Computed values

| Compound | Symmetry | Functional | Remark | DD-r²SCANH direct–fundamental gap difference Eg,dir − Eg [eV] |
|---|---|---|---|---|
| CsHg(CO3)F | P-6 | DD-r²SCANH with spin-orbit coupling | - | 1.17 |
| Nd3CuSnS7 | P6_3, #173 | DD-r²SCANH | 4f levels left out | 0.00 |
| La4N2S3 | Pnnm, #58 | DD-r²SCANH with spin-orbit coupling | - | 0.59 |
| Bi3TaO7 | P-1, #2 | DD-r²SCANH with spin-orbit coupling | - | 0.07 |
| Ag2GeS3 | Cmc21 | DD-r²SCANH with spin-orbit coupling | - | 0.16 |
| Li2SrSiS4 | I-42m | DD-r²SCANH with spin-orbit coupling | - | 0.00 |
| ZnScON | P3m1, #156 | DD-r²SCANH with spin-orbit coupling | - | 0.00 |
| KHSiO3 | Cmce, #64 | DD-r²SCANH | - | 0.10 |
| CsClF2 | R-3m | DD-r²SCANH with spin-orbit coupling | - | 0.11 |
| wolframite-type InNbO4 | - | DD-r²SCANH with spin-orbit coupling | - | 0.13 |
| beta-PbO | - | DD-r²SCANH with spin-orbit coupling | - | 0.22 |
| SrCu2O2 | I4_1/amd, #141 | DD-r²SCANH with spin-orbit coupling | - | 0.00 |
| GaSiP | Imm2, #44 | DD-r²SCANH with spin-orbit coupling | - | 0.49 |
| KYCdTe3 | Cmcm, #63 | DD-r²SCANH with spin-orbit coupling | - | 0.08 |
| LiSnF3 | R3m, #160 | DD-r²SCANH with spin-orbit coupling | - | 0.32 |
| orthorhombic GeS | Pnma, #62 | DD-r²SCANH with spin-orbit coupling | - | 0.00 |